Cd3HgS4 (space group Amm2) (+1.5% biaxial strain parallel to (010), zero out-of-plane strain) was studied in HSE06, where its theoretical smallest direct gap equals 1.674 eV, its median optical excitation energy equals 6.445 eV, its strain-induced change in total energy equals 4.273 meV atom⁻¹ and its mean in-plane stress σ∥ (positive = tensile) equals 1.871 GPa.

CaRh3O6 (space group P21/m) was studied in r2SCAN, where its magnetic moment equals 0.00 Bohr magnetons per atom.

Within r2SCAN, Ta2NiRu (space group I4/mmm) is found to have an avg. Bader charge (Ta) of 0.98 e, an avg. Bader charge (Ni) of -0.70 e and an avg. Bader charge (Ru) of -1.26 e.

NaN3 (sodium azide) (space group I4/mcm) was studied in HSE06+BSE, where its lowest direct exciton binding energy equals 2.256 eV and its index of refraction n at a wavelength of 589 nm accounting for electron-hole attraction equals 1.876. In experiments on NaN3 (R-3m), the refractive index is 1.38 (in the basal plane).

HfTiSe2Te2 (space group P-3m1) was studied in r2SCAN-L, where its electronic density of states near the Fermi level (within about 0.2 eV) equals 0.431 states/eV per atom.

MnCoRuZn (space group F-43m) was studied in r2SCAN, where its ε2 at 0.5 eV excluding the intraband (Drude) term equals 75, its ε2 at 0.75 eV excluding the intraband (Drude) term equals 53, its ε2 at 1 eV excluding the intraband (Drude) term equals 48, its ε2 at 1.25 eV excluding the intraband (Drude) term equals 39, its ε2 at 1.5 eV excluding the intraband (Drude) term equals 33 and its ε2 at 2 eV excluding the intraband (Drude) term equals 31.

Within HSE06, a Mg-on-Cu antisite in CuMgVO4 (space group Cmcm) (remark: further charges may be stable) is found to have a charge-state transition level (+1/0) referenced to the VBM of 1.26 eV and a charge-state transition level (+1/0) under the CBM of 1.38 eV.

Within HSE06, YAuTe2 (space group R-3m) (remark: doubtful) is found to have an electron effective mass m* of 0.77 m0.

Within r2SCAN, Cr3C2 (chrome carbide) (space group R-3c) is found to have a magnetic moment of 0.00 Bohr magnetons per atom.

Within HSE06+D3(BJ), orthorhombic copper germanate ([010] axis strained by -1.5%, remaining dimensions unchanged) (remark: not the ground state) is found to have a lowest zone-centre optic mode frequency (negative when imaginary) of 60.09 cm^-1.

CoPd2 (space group Immm) was studied in r2SCAN, where its density of electronic states at εF equals 0.61 per eV per atom.

AlCrRhO6 (space group P42nm) was studied in HSE06, where its theoretical direct gap Eg^dir equals 0.29 eV.

Within r2SCAN+rVV10 shifted to the HSE06 gap, MgCdSn2As4 (space group I-4) is found to have a theoretical offset of the absorption onset above the band gap of 0.10 eV, a photon energy hν at the 10 per micron onset of direct absorption of 2.04 eV, a direct absorption coefficient at 589 nm of 12 per μm and a η_max of an ideal 0.5 μm thick solar cell (direct transitions only) of 25.2 %.

Within r2SCAN, RhGaAl (space group I4mm) is found to have a Rh 4d PDOS at EF (states/eV/Rh atom) of 0.48, a Ga 4s PDOS at EF (states/eV/Ga atom) of 0.027, a Ga 4p PDOS at EF (states/eV/Ga atom) of 0.16 and an Al 3p PDOS at EF (states/eV/Al atom) of 0.13.

Within r2SCAN with HSE06's shift, melt-quenched amorphous Si76H24 (density 2.129 g/cm³) (remark: a learned potential made the glass; this method failed a lab check: refractive index) is found to have an index of refraction at 633 nm of 3.730.

Within r2SCAN + SOC, hole transport in andalusite (Al2SiO5) is found to have a thermopower S with 1e+18 carriers/cm³ at 300 K of 684 uV/K, a thermopower S with 1e+19 carriers/cm³ at 300 K of 486 uV/K, a thermopower S with 1e+20 carriers/cm³ at 300 K of 292 uV/K and a thermopower S with 1e+21 carriers/cm³ at 300 K of 129 uV/K.